Simulation summary

compound; space group; functional; γ_el [mJ/(mol K²)]
trigonal CuHfN2; P3m1; PBEsol+DMFT; 7.048